{"formula": "UAuP2", "sg": "I4/mmm", "xc": "r²SCAN", "D(E) averaged from about 0.2 eV below to about 0.2 eV above EF [states/eV per atom]": 1.416, "spin polarization near EF [%]": 67.95}
{"formula": "AlZnHf4O2", "sg": "P-6m2, hexagonal", "xc": "GGA-PBEsol", "remark": "doubtful: it relaxed to a cell whose proportions differ from the given one's by over 8%", "D(E) averaged from about 0.2 eV below to about 0.2 eV above EF [states/eV per atom]": 0.727, "arithmetic mean of the Voigt and Reuss shear moduli [GPa]": 56.82, "polycrystalline Young's modulus (Hill) [GPa]": 151.4, "stiffness matrix element C11 [GPa]": 226.0, "stiffness matrix element C12 [GPa]": 77.20, "stiffness matrix element C13 [GPa]": 137.1}
{"formula": "ZrIrP", "sg": "P-62m", "xc": "MVS", "D(E) averaged from about 0.2 eV below to about 0.2 eV above EF [states/eV per atom]": 0.728}
{"formula": "AuSrSi", "sg": "I-4m2, tetragonal", "xc": "HSE", "D(E) averaged from about 0.2 eV below to about 0.2 eV above EF [states/eV per atom]": 0.502}
{"formula": "Ga2Pt3Mn", "sg": "P-3m1, trigonal", "xc": "r²SCAN", "remark": "not the ground state", "D(E) averaged from about 0.2 eV below to about 0.2 eV above EF [states/eV per atom]": 0.352, "spin polarization near EF [%]": 2.56, "largest local spin magnetic moment μ_spin [Bohr magnetons]": 4.207}
{"formula": "ZnRh3Ag2", "sg": "P4/mmm, tetragonal", "xc": "WC", "D(E) averaged from about 0.2 eV below to about 0.2 eV above EF [states/eV per atom]": 1.475, "spin polarization near EF [%]": -10.92, "largest local spin magnetic moment μ_spin [Bohr magnetons]": 0.412}
{"formula": "Mo3VN4", "sg": "P-6m2, hexagonal", "xc": "r2SCAN+SOC", "D(E) averaged from about 0.2 eV below to about 0.2 eV above EF [states/eV per atom]": 0.348}
{"formula": "MnNiSi", "sg": "P63/mmc", "xc": "r2SCAN-L", "D(E) averaged from about 0.2 eV below to about 0.2 eV above EF [states/eV per atom]": 0.503, "spin polarization near EF [%]": 5.10, "largest local spin magnetic moment μ_spin [Bohr magnetons]": 2.594}
{"formula": "Ba2Au", "sg": "I4/mcm", "xc": "r²SCAN", "D(E) averaged from about 0.2 eV below to about 0.2 eV above EF [states/eV per atom]": 0.968}
{"formula": "IrY2Si", "sg": "Amm2, orthorhombic", "case": "(010) surface, 6.2 Å thick layer", "xc": "HSE12", "D(E) averaged from about 0.2 eV below to about 0.2 eV above EF [states/eV per atom]": 0.482}
{"formula": "eta-Hf3N2", "sg": "R-3m, rhombohedral", "xc": "GGA-PBEsol", "D(E) averaged from about 0.2 eV below to about 0.2 eV above EF [states/eV per atom]": 0.341}
{"formula": "Si3C", "sg": "Imm2, orthorhombic", "case": "constrained to the Ge3C lattice", "xc": "r2SCAN+SOC", "D(E) averaged from about 0.2 eV below to about 0.2 eV above EF [states/eV per atom]": 0.071}
{"formula": "PdMo", "sg": "Pmma, orthorhombic", "xc": "r²SCAN", "D(E) averaged from about 0.2 eV below to about 0.2 eV above EF [states/eV per atom]": 0.764, "average vF [10⁵ m/s]": 3.971, "orientationally averaged unscreened plasma frequency [eV]": 5.421, "product of resistivity and electron mean free path, averaged over directions [10⁻¹⁶ Ω m²]": 8.548}
{"formula": "Au2Zn2In", "sg": "P4/mbm", "case": "(100) surface, 11.7 Å film", "xc": "HISS+SOC", "remark": "doubtful: the k-mesh, or the interpolation on it, may be too coarse", "D(E) averaged from about 0.2 eV below to about 0.2 eV above EF [states/eV per atom]": 0.320}
{"formula": "Pt3Ru", "sg": "Pm-3m, cubic", "xc": "OFR2", "D(E) averaged from about 0.2 eV below to about 0.2 eV above EF [states/eV per atom]": 1.492, "average vF [10⁵ m/s]": 3.376}
{"formula": "LiNiI4", "sg": "P2/m", "xc": "r²SCAN", "D(E) averaged from about 0.2 eV below to about 0.2 eV above EF [states/eV per atom]": 0.647, "spin polarization near EF [%]": 40.83, "largest local spin magnetic moment μ_spin [Bohr magnetons]": 1.133}
{"formula": "AgCuTi4", "sg": "P4/mmm, tetragonal", "case": "constrained to the Ti4AuAg lattice", "xc": "AM05", "D(E) averaged from about 0.2 eV below to about 0.2 eV above EF [states/eV per atom]": 0.688}
{"formula": "VNb2Ta2C5", "sg": "R3m, rhombohedral", "case": "(0001) in-plane biaxial strain of +0.75%", "xc": "LAK", "D(E) averaged from about 0.2 eV below to about 0.2 eV above EF [states/eV per atom]": 0.364}
{"formula": "TiZrTe4", "sg": "P2/m, monoclinic", "case": "uniaxial strain ∥ [001]: -1%", "xc": "v2-sregTM", "remark": "doubtful", "D(E) averaged from about 0.2 eV below to about 0.2 eV above EF [states/eV per atom]": 0.332}
{"formula": "PdRuLaSi2", "sg": "I-4m2, tetragonal", "case": "(100) surface, 8.2 Å thick layer", "xc": "r²SCAN", "remark": "doubtful", "D(E) averaged from about 0.2 eV below to about 0.2 eV above EF [states/eV per atom]": 0.509}
{"formula": "scandium monotelluride", "sg": "P4/nmm, tetragonal", "xc": "LDA", "D(E) averaged from about 0.2 eV below to about 0.2 eV above EF [states/eV per atom]": 0.620, "average vF [10⁵ m/s]": 4.353}
{"formula": "AuSbSe", "sg": "C2/m, monoclinic", "case": "at 6 gigapascals", "xc": "HSE", "D(E) averaged from about 0.2 eV below to about 0.2 eV above EF [states/eV per atom]": 0.225}
{"formula": "NiRu2Nb", "sg": "P4/mmm, tetragonal", "case": "-3.6% biaxial strain parallel to (100), zero out-of-plane strain", "xc": "GGA-PBEsol", "D(E) averaged from about 0.2 eV below to about 0.2 eV above EF [states/eV per atom]": 0.755, "average vF [10⁵ m/s]": 4.630, "E_strained − E_unstrained [meV atom⁻¹]": 77.34, "direction-averaged in-plane stress σip (positive for tension) [GPa]": -27.55}
{"formula": "Ta3TiN2", "sg": "P3m1", "xc": "AM05", "D(E) averaged from about 0.2 eV below to about 0.2 eV above EF [states/eV per atom]": 0.410}